Computed values

Formula  Space group  Functional  Remark  Result
SiGe5P6  Cm  r2SCAN+D3(BJ)  -  cell volume V (Z = 2) 514.8 Å³; volume per atom 21.45 Å³
AlGa2SbAs2  P3m1  MACE-MPA-0 (machine-learned potential)  -  cell volume V (Z = 1) 154.6 Å³
PdBa2  P63mc  r2SCAN+rVV10  -  unit cell volume 269.5 Å³; number of formula units Z 2
Ti3InH  P63/mmc  DFT (PBEsol)  -  conventional cell volume 141.2 Å³; number of formula units Z 2; volume per atom 14.12 Å³
AuTi  P4/mmm  r2SCAN meta-GGA  -  volume of the conventional unit cell 33.82 Å³; number of atoms in the cell 2
NiHfSb  Pnma  r2SCAN meta-GGA  -  unit cell volume 208.6 Å³; number of atoms in the cell 12
high-pressure rhombohedral KO3Cl  -  DFT (PBEsol)  -  cell volume (hexagonal axes) 243.8 Å³; number of atoms in the cell 15
ordered Sc0.5In0.5N  P4/mmm  DFT (PBEsol)  -  unit cell volume 47.76 Å³; number of atoms in the cell 4
PtPdCo  R-3m  r2SCAN meta-GGA  -  conventional cell volume (hexagonal axes) 249.7 Å³; number of formula units Z 6; volume per atom 13.87 Å³
CuNi  Cmmm  DFT (PBEsol)  -  unit-cell volume 43.40 Å³; number of atoms in the cell 4
Co2NaAs3O10  P-1  r2SCAN+U  -  cell volume V 399.4 Å³; number of atoms in the cell 32
SrBaGe  F-43m  HSE06 hybrid DFT  -  unit cell volume (12 atoms) 488.6 Å³; volume per atom 40.72 Å³
CuYS2  Pnma  DFT (PBE)  -  unit cell volume (16 atoms) 334.9 Å³
Ti2CoSe4  C2/m  r2SCAN meta-GGA  doubtful  unit cell volume (Z = 2) 267.5 Å³; volume per atom 19.11 Å³
Ga5AlFe10  Immm  DFT (PBEsol)  -  cell volume V 385.1 Å³; number of formula units Z 2; volume per atom 12.03 Å³
AgCu2Ba3O6  C2/m  MACE-MPA-0 (machine-learned potential)  -  unit cell volume 391.9 Å³; number of atoms in the cell 24